hexagonal TiNbGaN (P-6m2, #187) | DFT-r2SCAN | resistivity times mean free path along worst axis: 26.9 ×10⁻¹⁶ Ω m²